Calculated properties

r²SCAN+rVV10 gives tetragonal TeO2 (101) on bcc Nb (100) (remark: an idealized interface; this method failed its lab check) an inverse interfacial capacitance density including ionic relaxation of 1.2 m²/F and an excess equivalent oxide thickness Δt_eq with ions relaxed in the field of 0.4 Å.